Crystal & Symmetry & Theory & Absorption cross section per unit volume of a small sphere in water from 400 to 700 nm [μm²/μm³] & Absorption cross section per unit volume of a small sphere in water from 700 to 1350 nm [μm²/μm³] \\
\hline
CaIrZnGa & Amm2 & r2SCAN & 18 & 5.4 \\
LaCu4Ag & F-43m & r2SCAN & 18 & 7.6 \\
HfRhCuZn & I-4m2 & r2SCAN & 12 & 4.5 \\
La4Ni3Zn & Pmm2 & r2SCAN & 16 & 5.2 \\
Ca4GeAs & P4/mmm & r2SCAN & 9.5 & 2.4 \\
LuRhIn5 & P4/mmm & r2SCAN & 14 & 4.8 \\
BaLa4S5 & C2/m & r2SCAN+rVV10 & 31 & 26 \\
Zr2TaRh3 & Immm & r2SCAN & 11 & 4.6 \\
MnFeCoGe & F-43m & r2SCAN & 6.9 & 4.4 \\
GdTcRhSi2 & I-4m2 & r2SCAN & 17 & 6.4 \\
Mg4Ag2Au3 & C2/m & r2SCAN & 16 & 2.0 \\
Sc2Ir6C & Fm-3m & r2SCAN & 7.9 & 5.2 \\
La8NiAg2 & C2/m & r2SCAN & 18 & 3.7 \\
Ca2PdZn2 & C2/c & r2SCAN & 34 & 4.5 \\
Cu2SnP & Pmmn & r2SCAN & 14 & 2.7 \\
HfTa2Ga4 & I4/mmm & r2SCAN & 12 & 4.5 \\